When Co2Se3 in R-3 is calculated with PBEsol+DMFT, the electronic heat capacity coefficient γ is 13.445 mJ/(mol K²).
We ran PBEsol+DMFT on the (10-10) surface of Zr2TiAl3 in P63/mmc (4.7 Å film) and found that its electronic heat capacity coefficient γ is 26.766 mJ/(mol K²).
When full-Heusler SnNi2Hf(110) surface (4.4 Å film) is calculated with PBEsol+DMFT, the electronic heat capacity coefficient γ is 8.216 mJ/(mol K²).
We ran PBEsol+DMFT on Cu4PtTi in F-43m and found that its electronic heat capacity coefficient γ is 4.056 mJ/(mol K²).
When a (10-10) film of InPdTi (about 8 Å thick) is calculated with PBEsol+DMFT, the electronic heat capacity coefficient γ is 14.451 mJ/(mol K²).
We ran PBEsol+DMFT on Co2Pd3 in R-3m and found that its electronic heat capacity coefficient γ is 114.45 mJ/(mol K²).
We ran PBEsol+DMFT on NiSr3N3 in Cmcm and found that its electronic heat capacity coefficient γ is 16.604 mJ/(mol K²).
We ran PBEsol+DMFT on Ga2ZnTi5 in I4/mmm and found that its electronic heat capacity coefficient γ is 25.352 mJ/(mol K²).